First-principles data

Al2TeO6 (P321) by r²SCAN -> average Bader volume per Al atom 3.3 Å^3, average Bader volume per Te atom 8.1 Å^3, average Bader volume per O atom 12.0 Å^3
BeInF3 (Pnma) by r²SCAN -> average Bader volume per Be atom 1.3 Å^3, average Bader volume per In atom 25.2 Å^3, average Bader volume per F atom 15.4 Å^3
Rb3LiZn2F9 (P-3m1) by r²SCAN -> average Bader volume per Rb atom 21.3 Å^3, average Bader volume per Li atom 3.3 Å^3, average Bader volume per Zn atom 8.0 Å^3, average Bader volume per F atom 13.5 Å^3
Ir2MnGa (P4/mmm) by r²SCAN -> average Bader volume per Ir atom 18.2 Å^3, average Bader volume per Mn atom 9.2 Å^3, average Bader volume per Ga atom 9.9 Å^3
C2H4LiO5P (P21/c) by r2SCAN+rVV10 -> average Bader volume per Li atom 3.0 Å^3, average Bader volume per H atom 3.6 Å^3, average Bader volume per C atom 7.8 Å^3, average Bader volume per P atom 3.5 Å^3, average Bader volume per O atom 17.0 Å^3
SrLa4Al5 (P4/mmm) by r²SCAN -> average Bader volume per Sr atom 21.1 Å^3, average Bader volume per La atom 25.6 Å^3, average Bader volume per Al atom 32.0 Å^3
Ag2CdSnSe2S2 (C2) by r2SCAN+rVV10 -> average Bader volume per Ag atom 22.8 Å^3, average Bader volume per Cd atom 21.3 Å^3, average Bader volume per Sn atom 20.2 Å^3, average Bader volume per Se atom 32.0 Å^3, average Bader volume per S atom 27.4 Å^3
CrNiRh (Imm2) by r²SCAN -> average Bader volume per Cr atom 10.0 Å^3, average Bader volume per Ni atom 11.6 Å^3, average Bader volume per Rh atom 15.6 Å^3
MgCd2ZnSe4 (I-4) by r2SCAN+rVV10 -> average Bader volume per Mg atom 6.8 Å^3, average Bader volume per Cd atom 21.9 Å^3, average Bader volume per Zn atom 14.8 Å^3, average Bader volume per Se atom 36.0 Å^3
Ta4Nb5Pd (P4/mmm) by r²SCAN -> average Bader volume per Ta atom 18.5 Å^3, average Bader volume per Nb atom 16.7 Å^3, average Bader volume per Pd atom 19.8 Å^3
FeRhAs4 (P2/m) by r²SCAN -> average Bader volume per Fe atom 10.9 Å^3, average Bader volume per Rh atom 15.8 Å^3, average Bader volume per As atom 17.8 Å^3
C16H17ClO6 (C2) by r2SCAN+rVV10 -> average Bader volume per C atom 9.0 Å^3, average Bader volume per H atom 5.8 Å^3, average Bader volume per O atom 15.3 Å^3, average Bader volume per Cl atom 32.2 Å^3
Ni2AuSi4 (R-3m) by r²SCAN -> average Bader volume per Ni atom 12.9 Å^3, average Bader volume per Au atom 21.5 Å^3, average Bader volume per Si atom 12.7 Å^3
TlTiO(PO4) (Pnna) by r²SCAN -> average Bader volume per Tl atom 28.8 Å^3, average Bader volume per Ti atom 6.9 Å^3, average Bader volume per P atom 2.8 Å^3, average Bader volume per O atom 14.5 Å^3
Ge2AsS2 (C2/m) by r2SCAN+rVV10 -> average Bader volume per Ge atom 20.0 Å^3, average Bader volume per As atom 24.0 Å^3, average Bader volume per S atom 27.1 Å^3
SrYNiO4 (I4mm) by r2SCAN+U -> average Bader volume per Sr atom 15.2 Å^3, average Bader volume per Y atom 12.8 Å^3, average Bader volume per Ni atom 7.1 Å^3, average Bader volume per O atom 12.5 Å^3
LaCu3In2 (Cmmm) by r²SCAN -> average Bader volume per La atom 23.2 Å^3, average Bader volume per Cu atom 15.8 Å^3, average Bader volume per In atom 22.5 Å^3
PuBr3-type DyCl3 by r2SCAN+rVV10 -> average Bader volume per Dy atom 14.7 Å^3, average Bader volume per Cl atom 26.4 Å^3
Bi6FeNb3O18 (P1) by r2SCAN+U -> average Bader volume per Bi atom 18.3 Å^3, average Bader volume per Fe atom 8.1 Å^3, average Bader volume per Nb atom 9.3 Å^3, average Bader volume per O atom 13.2 Å^3
MgInGa14 (Amm2) by r²SCAN -> average Bader volume per Mg atom 7.3 Å^3, average Bader volume per In atom 22.5 Å^3, average Bader volume per Ga atom 19.4 Å^3
Pt4GaSb (P4/mmm) by r²SCAN -> average Bader volume per Pt atom 20.3 Å^3, average Bader volume per Ga atom 10.0 Å^3, average Bader volume per Sb atom 16.3 Å^3
CuOsF6 (P-31c) by r2SCAN+U -> average Bader volume per Cu atom 11.1 Å^3, average Bader volume per Os atom 10.7 Å^3, average Bader volume per F atom 13.6 Å^3
Sc2SnO (Pnma) by r²SCAN -> average Bader volume per Sc atom 12.5 Å^3, average Bader volume per Sn atom 40.3 Å^3, average Bader volume per O atom 12.5 Å^3
MgRhBi2 (P-3m1) by r²SCAN -> average Bader volume per Mg atom 7.1 Å^3, average Bader volume per Rh atom 22.7 Å^3, average Bader volume per Bi atom 33.0 Å^3
CuAgZn5 (P4/mmm) by r²SCAN -> average Bader volume per Cu atom 13.8 Å^3, average Bader volume per Ag atom 17.5 Å^3, average Bader volume per Zn atom 14.7 Å^3
Sr3MgGe2 (Ibam) by r²SCAN -> average Bader volume per Sr atom 23.7 Å^3, average Bader volume per Mg atom 8.6 Å^3, average Bader volume per Ge atom 54.5 Å^3
Th2Ni17-type Lu2Fe17 by r²SCAN -> average Bader volume per Lu atom 14.4 Å^3, average Bader volume per Fe atom 13.4 Å^3
CoFeSbO6 (P-31c) by r2SCAN+U -> average Bader volume per Co atom 6.6 Å^3, average Bader volume per Fe atom 7.9 Å^3, average Bader volume per Sb atom 8.8 Å^3, average Bader volume per O atom 11.5 Å^3
SeI2Cl (P1) by r2SCAN+rVV10 -> average Bader volume per Se atom 26.9 Å^3, average Bader volume per I atom 44.9 Å^3, average Bader volume per Cl atom 31.3 Å^3
UI2Cl (Cmcm) by r2SCAN+rVV10 -> average Bader volume per U atom 22.4 Å^3, average Bader volume per I atom 43.0 Å^3, average Bader volume per Cl atom 31.3 Å^3
Ba2P3 (P2_1/c) by r2SCAN+rVV10 -> average Bader volume per Ba atom 27.5 Å^3, average Bader volume per P atom 28.6 Å^3
BaRuZnGa2 (P4/mmm) by r²SCAN -> average Bader volume per Ba atom 27.2 Å^3, average Bader volume per Ru atom 22.7 Å^3, average Bader volume per Zn atom 20.4 Å^3, average Bader volume per Ga atom 22.0 Å^3